Calculated properties

Compound & Space group & Method & Remark & Result \\
\hline
scandium indium nitride (ScInN$_{2}$) & R$\bar{3}$m & DFT (PBEsol) & - & volume of the unit cell (hexagonal axes, 24 atoms) 285.0 Å³ \\
ZnGa$_{2}$SSe$_{3}$ & P1 & DFT (r2SCAN) & - & volume of the unit cell 163.5 Å³; number of formula units Z 1; volume per atom 23.36 Å³ \\
Ta$_{2}$Ti$_{3}$CN$_{4}$ & P$\bar{6}$m2 & BEEF-vdW & doubtful & volume of the unit cell 105.0 Å³; number of formula units Z 1 \\
In$_{2}$PAs & P3m1 & DFT (PBE) & - & volume of the unit cell (4 atoms) 112.1 Å³; volume per atom 28.02 Å³ \\
SnF2 & P42/mnm & PET-OMat-S (machine-learned potential) & - & volume of the unit cell 119.0 Å³; number of formula units Z 2 \\
HfV$_{5}$W$_{2}$ intermetallic & I4/mmm & DFT (PBEsol) & - & volume of the unit cell (Z = 2) 232.2 Å³; volume per atom 14.51 Å³ \\
niobium vanadium molybdenum oxide (NbVMoO$_{8}$) & Cm & DFT (r2SCAN) & - & volume of the unit cell (22 atoms) 297.0 Å³ \\
magnesium titanium oxide (Mg$_{3}$Ti$_{2}$O$_{7}$) & Cmc2$_{1}$ & rigid-ion Morse (force field) & - & volume of the unit cell 493.0 Å³; number of formula units Z 4 \\
InSc3N2As2 & P3m1 & r2SCAN+SOC & - & volume of the unit cell 164.2 Å³; number of formula units Z 1 \\
bismoclite (bismuthyl chloride) & - & r2SCAN0 & - & volume of the unit cell (Z = 2) 113.3 Å³; volume per atom 18.88 Å³ \\
strontium titanium lead oxide (Sr$_{2}$TiPbO$_{6}$) & P4/mmm & DFT (PBE) & - & volume of the unit cell 139.9 Å³; number of formula units Z 1 \\
titanium copper antimonide (TiCu$_{5}$Sb) & P4/mmm & hybrid DFT (HSE06) & - & volume of the unit cell (7 atoms) 107.0 Å³ \\
Ag$_{2}$CdSiS$_{3}$Te & P1 & hybrid DFT (HSE06) & - & volume of the unit cell (8 atoms) 197.6 Å³ \\
zinc iron chromium oxide (Zn$_{2}$Fe$_{3}$CrO$_{8}$) & R$\bar{3}$m & r2SCAN+U & - & volume of the unit cell (hexagonal axes) 447.3 Å³; number of atoms in the cell 42 \\
YAg intermetallic & P6$_{3}$/mmc & DFT (LDA) & - & volume of the unit cell 99.43 Å³; number of atoms in the cell 4; volume per atom 24.86 Å³ \\
SrSbSe$_{2}$F & P4/nmm & r2SCAN+D3(BJ) & - & volume of the unit cell 237.7 Å³; number of atoms in the cell 10 \\
Ba$_{4}$SeTe$_{3}$ & Pmmm & MACE-MPA-0 (machine-learned potential) & - & volume of the unit cell 340.7 Å³; number of atoms in the cell 8 \\
Zr$_{7}$In intermetallic & Fm$\bar{3}$m & DFT (PBEsol) & - & volume of the unit cell 705.4 Å³; number of formula units Z 4 \\
magnesium lanthanum tantalum oxide (Mg$_{2}$LaTaO$_{6}$) & R$\bar{3}$ & DFT (PBEsol) & - & volume of the unit cell (hexagonal axes) 383.1 Å³; number of formula units Z 3 \\
W$_{2}$RhCo intermetallic & I4/mmm & MACE-MPA-0 (machine-learned potential) & - & volume of the unit cell 112.2 Å³; number of atoms in the cell 8 \\
Sc$_{6}$ON$_{5}$ & C2/m & DFT (r2SCAN) & - & volume of the unit cell (24 atoms) 270.7 Å³; volume per atom 11.28 Å³ \\
rubidium indium oxide (Rb$_{2}$In$_{2}$O$_{3}$) & R32 & r2SCAN+rVV10 & - & volume of the unit cell (hexagonal axes, Z = 3) 422.1 Å³ \\
rubidium strontium tin telluride (Rb$_{2}$SrSnTe$_{4}$) & I$\bar{4}$2m & DFT (r2SCAN) & - & volume of the unit cell 636.9 Å³; number of atoms in the cell 16; volume per atom 39.81 Å³ \\
W$_{3}$SeO$_{12}$ & Pmm2 & DFT (PBE) & - & volume of the unit cell 222.4 Å³; number of formula units Z 1 \\
mercury hafnium chloride (Hg$_{3}$HfCl$_{6}$) & P$\bar{1}$ & HSE06+D3 & - & volume of the unit cell (10 atoms) 262.2 Å³ \\
indium vanadium iodide (InVI$_{3}$) & Pnma & r2SCAN+U+rVV10 & - & volume of the unit cell 675.6 Å³; number of formula units Z 4 \\
MgHg4Zn2Te7 & Imm2 & DFT (PBEsol) & - & volume of the unit cell (Z = 2) 908.2 Å³ \\
Be2PH & Cmcm & HSEsol & - & volume of the unit cell 190.9 Å³; number of atoms in the cell 16 \\
MnRuGa$_{2}$ intermetallic & I4/mmm & DFT (r2SCAN) & - & volume of the unit cell (8 atoms) 111.6 Å³ \\
AuCu3-type YIn$_{3}$ & Pm$\bar{3}$m & DFT (r2SCAN) & - & volume of the unit cell (Z = 1) 98.41 Å³ \\
magnesium lanthanum mercury phosphide (Mg$_{2}$LaHgP$_{3}$) & P6$_{3}$/mmc & r2SCAN+SOC & - & volume of the unit cell (Z = 2) 336.2 Å³ \\
barium lanthanum manganese oxide (Ba$_{3}$LaMn$_{2}$O$_{8}$) & Amm2 & DFT (r2SCAN) & - & volume of the unit cell 405.4 Å³; number of atoms in the cell 28 \\